Calculated properties

r2SCAN meta-GGA run on CaCu2Hf (space group P4/mmm, No. 123) finished: unscreened Drude plasma energy = 4.24 eV, minimum unscreened plasma energy over polarizations = 2.41 eV, lowest plasmon excitation energy = 12.53 eV, localized surface plasmon resonance quality factor −ε1/ε2 at 633 nm = 0.04, percentage of solar radiation absorbed by an opaque slab = 44 %, T_lum (film thickness 10 nm) = 37 %
r2SCAN meta-GGA run on LaIr2In5 (space group Immm) finished: unscreened Drude plasma energy = 4.37 eV, minimum unscreened plasma energy over polarizations = 3.99 eV, lowest plasmon excitation energy = 12.56 eV, percentage of solar radiation absorbed by an opaque slab = 42 %, T_lum (film thickness 10 nm) = 26 %, width of the hyperbolic region = 0.00 eV
r2SCAN meta-GGA run on Ir2Mg2Nb (space group Cmmm, No. 65) finished: unscreened Drude plasma energy = 5.16 eV, minimum unscreened plasma energy over polarizations = 4.88 eV, lowest plasmon excitation energy = 11.61 eV, percentage of solar radiation absorbed by an opaque slab = 40 %, T_lum (film thickness 10 nm) = 17 %, width of the hyperbolic region = 0.00 eV
r2SCAN meta-GGA run on NbRh2Sn (space group I4/mmm, No. 139) finished: unscreened Drude plasma energy = 3.70 eV, minimum unscreened plasma energy over polarizations = 3.46 eV, lowest plasmon excitation energy = 13.96 eV, percentage of solar radiation absorbed by an opaque slab = 47 %, T_lum (film thickness 10 nm) = 19 %, width of the hyperbolic region = 0.00 eV
r2SCAN meta-GGA run on Ag6BiSn (space group P-6m2, No. 187) finished: unscreened Drude plasma energy = 5.43 eV, minimum unscreened plasma energy over polarizations = 5.38 eV, lowest plasmon excitation energy = 10.52 eV, localized surface plasmon resonance quality factor −ε1/ε2 at 633 nm = 0.71, percentage of solar radiation absorbed by an opaque slab = 28 %, T_lum (film thickness 10 nm) = 24 %
r2SCAN meta-GGA run on Sr2Ir3Sn (space group R-3m) finished: unscreened Drude plasma energy = 3.59 eV, minimum unscreened plasma energy over polarizations = 3.36 eV, lowest plasmon excitation energy = 12.60 eV, localized surface plasmon resonance quality factor −ε1/ε2 at 633 nm = 0.70, percentage of solar radiation absorbed by an opaque slab = 35 %, T_lum (film thickness 10 nm) = 29 %
r2SCAN meta-GGA run on GdIrK2O6 (space group Fm-3m, No. 225) finished: unscreened Drude plasma energy = 1.92 eV, lowest plasmon excitation energy = 0.72 eV, transparency window width above the plasmon energy = 0.34 eV, percentage of solar radiation absorbed by an opaque slab = 71 %, T_lum (film thickness 10 nm) = 45 %, average interband dielectric loss factor ε″ over the 800–2500 nm band = 2.1
r2SCAN+rVV10 run on BiPdSr (space group P-6m2, No. 187) finished: unscreened Drude plasma energy = 4.58 eV, minimum unscreened plasma energy over polarizations = 4.39 eV, lowest plasmon excitation energy = 1.67 eV, transparency window width above the plasmon energy = 0.52 eV, percentage of solar radiation absorbed by an opaque slab = 47 %, T_lum (film thickness 10 nm) = 38 %
r2SCAN meta-GGA run on YRh4Al3 (space group R-3m) finished: unscreened Drude plasma energy = 3.97 eV, minimum unscreened plasma energy over polarizations = 2.86 eV, lowest plasmon excitation energy = 17.14 eV, localized surface plasmon resonance quality factor −ε1/ε2 at 633 nm = 0.03, percentage of solar radiation absorbed by an opaque slab = 45 %, T_lum (film thickness 10 nm) = 26 %
r2SCAN meta-GGA run on AgBa2Ge4Mg3 (space group P-4m2, No. 115) finished: unscreened Drude plasma energy = 4.02 eV, minimum unscreened plasma energy over polarizations = 2.24 eV, lowest plasmon excitation energy = 1.87 eV, transparency window width above the plasmon energy = 0.00 eV, percentage of solar radiation absorbed by an opaque slab = 45 %, T_lum (film thickness 10 nm) = 39 %
r2SCAN meta-GGA run on Cu2Zn3Zr (space group P6/mmm, No. 191) finished: unscreened Drude plasma energy = 4.56 eV, minimum unscreened plasma energy over polarizations = 4.03 eV, lowest plasmon excitation energy = 13.15 eV, localized surface plasmon resonance quality factor −ε1/ε2 at 633 nm = 0.47, percentage of solar radiation absorbed by an opaque slab = 39 %, T_lum (film thickness 10 nm) = 34 %
r2SCAN meta-GGA run on NSc2SnY (space group P4/mmm, No. 123) finished: unscreened Drude plasma energy = 3.78 eV, lowest plasmon excitation energy = 14.57 eV, percentage of solar radiation absorbed by an opaque slab = 53 %, T_lum (film thickness 10 nm) = 47 %, width of the hyperbolic region = 0.00 eV, average interband dielectric loss factor ε″ over the 800–2500 nm band = 17
r2SCAN meta-GGA run on Ba2Rh12Si7 (space group P-6, No. 174) finished: unscreened Drude plasma energy = 2.03 eV, minimum unscreened plasma energy over polarizations = 1.63 eV, lowest plasmon excitation energy = 18.38 eV, localized surface plasmon resonance quality factor −ε1/ε2 at 633 nm = 0.03, percentage of solar radiation absorbed by an opaque slab = 42 %, T_lum (film thickness 10 nm) = 23 %
r2SCAN meta-GGA run on Ga3InPd12 (space group P4/mmm, No. 123) finished: unscreened Drude plasma energy = 4.55 eV, minimum unscreened plasma energy over polarizations = 4.15 eV, localized surface plasmon resonance quality factor −ε1/ε2 at 633 nm = 0.14, percentage of solar radiation absorbed by an opaque slab = 37 %, T_lum (film thickness 10 nm) = 16 %, width of the hyperbolic region = 0.00 eV
r2SCAN meta-GGA run on LaMg5 (space group Cmmm, No. 65) finished: unscreened Drude plasma energy = 3.96 eV, minimum unscreened plasma energy over polarizations = 3.52 eV, lowest plasmon excitation energy = 10.73 eV, localized surface plasmon resonance quality factor −ε1/ε2 at 633 nm = 0.70, percentage of solar radiation absorbed by an opaque slab = 32 %, T_lum (film thickness 10 nm) = 23 %
r2SCAN meta-GGA run on Sc2Pd (space group P-62m) finished: unscreened Drude plasma energy = 2.44 eV, minimum unscreened plasma energy over polarizations = 1.60 eV, lowest plasmon excitation energy = 12.39 eV, percentage of solar radiation absorbed by an opaque slab = 50 %, T_lum (film thickness 10 nm) = 39 %, width of the hyperbolic region = 0.00 eV
r2SCAN meta-GGA run on GaSrZn2 (space group Amm2, No. 38) finished: unscreened Drude plasma energy = 4.34 eV, minimum unscreened plasma energy over polarizations = 3.80 eV, lowest plasmon excitation energy = 11.37 eV, localized surface plasmon resonance quality factor −ε1/ε2 at 633 nm = 0.05, percentage of solar radiation absorbed by an opaque slab = 40 %, T_lum (film thickness 10 nm) = 23 %
r2SCAN+rVV10 run on Bi2CaPt (space group P4/nmm, No. 129) finished: unscreened Drude plasma energy = 5.11 eV, minimum unscreened plasma energy over polarizations = 2.57 eV, lowest plasmon excitation energy = 12.72 eV, localized surface plasmon resonance quality factor −ε1/ε2 at 633 nm = 1.3, percentage of solar radiation absorbed by an opaque slab = 31 %, T_lum (film thickness 10 nm) = 43 %
r2SCAN meta-GGA run on InNiSc3 (space group P63/mmc, No. 194) finished: unscreened Drude plasma energy = 2.39 eV, minimum unscreened plasma energy over polarizations = 1.99 eV, lowest plasmon excitation energy = 12.04 eV, percentage of solar radiation absorbed by an opaque slab = 45 %, T_lum (film thickness 10 nm) = 25 %, width of the hyperbolic region = 0.00 eV
r2SCAN meta-GGA run on Ca2Mg3Pt2Ga (space group Cm) finished: unscreened Drude plasma energy = 4.10 eV, minimum unscreened plasma energy over polarizations = 2.68 eV, lowest plasmon excitation energy = 10.09 eV, localized surface plasmon resonance quality factor −ε1/ε2 at 633 nm = 0.86, percentage of solar radiation absorbed by an opaque slab = 33 %, T_lum (film thickness 10 nm) = 39 %
r2SCAN meta-GGA run on Au4Ba3In2Mg2 (space group P-3m1, No. 164) finished: unscreened Drude plasma energy = 3.57 eV, minimum unscreened plasma energy over polarizations = 2.82 eV, lowest plasmon excitation energy = 7.90 eV, localized surface plasmon resonance quality factor −ε1/ε2 at 633 nm = 0.55, percentage of solar radiation absorbed by an opaque slab = 36 %, T_lum (film thickness 10 nm) = 35 %
r2SCAN meta-GGA run on AsGe2Pd8 (space group Immm, No. 71) finished: unscreened Drude plasma energy = 3.64 eV, minimum unscreened plasma energy over polarizations = 3.37 eV, localized surface plasmon resonance quality factor −ε1/ε2 at 633 nm = 0.40, percentage of solar radiation absorbed by an opaque slab = 38 %, T_lum (film thickness 10 nm) = 25 %, width of the hyperbolic region = 0.00 eV
r2SCAN meta-GGA run on NbRhTaTi (space group F-43m, No. 216) finished: unscreened Drude plasma energy = 4.64 eV, lowest plasmon excitation energy = 10.65 eV, localized surface plasmon resonance quality factor −ε1/ε2 at 633 nm = 0.21, percentage of solar radiation absorbed by an opaque slab = 32 %, T_lum (film thickness 10 nm) = 11 %, average interband dielectric loss factor ε″ over the 800–2500 nm band = 66
r2SCAN meta-GGA run on Am3Si4 (space group Immm, No. 71) finished: unscreened Drude plasma energy = 2.78 eV, minimum unscreened plasma energy over polarizations = 1.89 eV, lowest plasmon excitation energy = 14.20 eV, percentage of solar radiation absorbed by an opaque slab = 53 %, T_lum (film thickness 10 nm) = 30 %, width of the hyperbolic region = 0.00 eV